Computed values

Ba4SrO5 (space group I4/m), La on Ba's site; hybrid DFT (HSE06); donor level (+1/0) above Ev 3.49 eV; donor level (+1/0) below Ec 0.00 eV
orthorhombic magnesium tin nitride, Mg_Sn defect; hybrid DFT (HSE06); double acceptor level (−1/−2) above Ev 1.30 eV; double acceptor level (−1/−2) below Ec 0.97 eV
triclinic barium hexafluoroantimonate (BaSb2F12) (space group P-1), S_F defect, 2i site at (0.24, 0.4, 0.55); r²SCAN+rVV10 with HSE06 band edges (remark: further charges may be stable); triple donor level (+3/+2) above Ev 2.09 eV; triple donor level (+3/+2) below Ec 5.29 eV; double donor level (+2/+1) above Ev 2.13 eV; double donor level (+2/+1) below Ec 5.25 eV; donor level (+1/0) above Ev 3.85 eV; donor level (+1/0) below Ec 3.54 eV
monoclinic lead zirconium titanium oxide (Pb3ZrTi2O9) (space group Cm), H_i defect; hybrid DFT (HSE06); transition level (+1/−1) above Ev 3.14 eV; transition level (+1/−1) below Ec 0.24 eV
In7AlP8 (space group F-43m), P on In's site, site 4a at 0 0 0; hybrid DFT (HSE06) (remark: further charges may be stable); double donor level (+2/+1) above Ev 1.11 eV; double donor level (+2/+1) below Ec 0.59 eV; donor level (+1/0) above Ev 1.31 eV; donor level (+1/0) below Ec 0.39 eV
monoclinic Ag2Al2TeS3 (space group C2), Te_S defect, direct coordinates 0.25 0.29 0.7, Wyckoff symbol 4c; DD-RSH-CAM; donor level (+1/0) above Ev 0.53 eV; donor level (+1/0) below Ec 2.58 eV
trigonal Hf2N2S (space group P-3m1), H_i defect; r²SCAN with HSE06 band edges; transition level (+1/−1) above Ev 1.20 eV; transition level (+1/−1) below Ec 0.57 eV
rhombohedral indium monotelluride (InTe) (space group R3m), Br_Te defect, site at 0 0 0.28, multiplicity 3, Wyckoff letter a; r²SCAN+rVV10 with HSE06 band edges; transition level (+1/−1) above Ev 0.66 eV; transition level (+1/−1) below Ec 0.35 eV
hexagonal BaGa(BO3)F2 (space group P6_3/m), V_Ba defect; r²SCAN with HSE06 band edges; double acceptor level (−1/−2) above Ev 2.06 eV; double acceptor level (−1/−2) below Ec 5.16 eV
zinc-blende indium phosphide, (N_P + V_In) complex; hybrid DFT (HSE06) (remark: N_P–v_In(+1) can rearrange into a lower defect; the host may rearrange around N_P–v_In(+1); N_P–v_In can rearrange into a lower defect); transition level (+1/−2) above Ev 0.76 eV; transition level (+1/−2) below Ec 0.59 eV
Cd4SeS3 (space group R3m), Nd on Cd's site, site 3a at 0 0 0.5; hybrid DFT (HSE06) (remark: 4f levels left out); donor level (+1/0) above Ev 1.69 eV; donor level (+1/0) below Ec 0.02 eV
rock-salt calcium oxide, Li_Ca defect; DD-RSH-CAM (remark: further charges may be stable); acceptor level (0/−1) above Ev 1.74 eV; acceptor level (0/−1) below Ec 5.32 eV
monoclinic Cu2CdSiSeS3 (space group Cm), In_Cd defect; r²SCAN with HSE06 band edges; donor level (+1/0) above Ev 1.65 eV; donor level (+1/0) below Ec 0.44 eV; acceptor level (0/−1) above Ev 1.85 eV; acceptor level (0/−1) below Ec 0.24 eV
beta-gallium oxide (space group C2/m), (C_O + Si_Ga) complex; hybrid DFT (HSE06); donor level (+1/0) above Ev 3.01 eV; donor level (+1/0) below Ec 1.17 eV; acceptor level (0/−1) above Ev 3.59 eV; acceptor level (0/−1) below Ec 0.60 eV
BN (space group F-43m), C on B's site next to Si on B's site; DFT (r2SCAN) (remark: at or just beyond a band edge in HSE06); acceptor level (0/−1) above Ev 5.05 eV
Rh2O3 (space group Pbcn), N on O's site, site 8d at 0.15 0.11 0.39; hybrid DFT (HSE06); donor level (+1/0) above Ev 0.13 eV; donor level (+1/0) below Ec 2.41 eV; acceptor level (0/−1) above Ev 0.72 eV; acceptor level (0/−1) below Ec 1.82 eV
ferroelectric lithium tantalate, Ti_Li defect; r²SCAN with HSE06 band edges; triple donor level (+3/+2) above Ev 3.91 eV; triple donor level (+3/+2) below Ec 1.47 eV; double donor level (+2/+1) above Ev 4.57 eV; double donor level (+2/+1) below Ec 0.81 eV
wurtzite AlN (space group P63mc), Mg on Al's site next to a vacancy of Al; hybrid DFT (HSE06) (remark: Mg_Al–v_Al(+2) can rearrange into a lower defect; the host may rearrange around Mg_Al–v_Al(+2); Mg_Al–v_Al can rearrange into a lower defect); transition level (+2/0) above Ev 0.36 eV; transition level (+2/0) below Ec 5.24 eV
rutile tin dioxide, (Al_Sn + In_Sn) complex; DFT (r2SCAN); acceptor level (0/−1) above Ev 0.00 eV; double acceptor level (−1/−2) above Ev 0.65 eV
Cd2Sn2AsP3 (space group C2), C on P's site, site 2b at 0 0.75 0.5; hybrid DFT (HSE06); acceptor level (0/−1) above Ev 0.02 eV; acceptor level (0/−1) below Ec 0.94 eV
rhombohedral indium gallium zinc oxide (ZnInGaO4) (space group R3m), N_O defect, site at 0 0 0.1, multiplicity 3, Wyckoff letter a; DD-RSH-CAM; donor level (+1/0) above Ev 0.62 eV; donor level (+1/0) below Ec 3.85 eV; acceptor level (0/−1) above Ev 3.58 eV; acceptor level (0/−1) below Ec 0.89 eV
In2Se2S (space group I41md), interstitial S; r²SCAN+rVV10 with HSE06 band edges; transition level (+2/0) above Ev 0.08 eV; transition level (+2/0) below Ec 2.27 eV; transition level (0/−2) above Ev 1.81 eV; transition level (0/−2) below Ec 0.54 eV
tetragonal SrCuSF (space group P4/nmm), O_F defect; hybrid DFT (HSE06); acceptor level (0/−1) above Ev 0.14 eV; acceptor level (0/−1) below Ec 2.73 eV
wurtz-kesterite Ag2ZnSiS4, Al_Si defect; r²SCAN with HSE06 band edges (remark: further charges may be stable); transition level (+1/−1) above Ev 0.16 eV; transition level (+1/−1) below Ec 2.80 eV